According to r2SCAN meta-GGA, SrNiIrAs2 in I-4m2 has a bulk modulus of 84 GPa.

According to r2SCAN meta-GGA, CuYP in P-6m2 has a bulk modulus of 117 GPa.

At the r2SCAN meta-GGA level, Sr3N2 in Ia-3 shows a bulk modulus of 55 GPa.

At the r2SCAN+U level, TiVO4 in P21/c shows a bulk modulus of 250 GPa.

At the r2SCAN meta-GGA level, ScGdSi in I4/mmm shows a bulk modulus of 75 GPa.

At the r2SCAN meta-GGA level, CrScCAs in P63mc shows a bulk modulus of 131 GPa.

At the r2SCAN meta-GGA level, Cd3Se3O10 in P21 shows a bulk modulus of 52 GPa.

At the r2SCAN meta-GGA level, RhSi3P3 in P21 shows a bulk modulus of 132 GPa.